Compound & Space group & Theory & Result \\
\hline
orthorhombic PbSn$_{3}$Co$_{2}$ & Fmm2, No. 42 & MS0 & cell volume (Z = 4) 438.0 Å³ \\
Nb2O2F3 & C2/c & r2SCAN+rVV10 & conventional cell volume 356.4 Å³; number of formula units Z 4 \\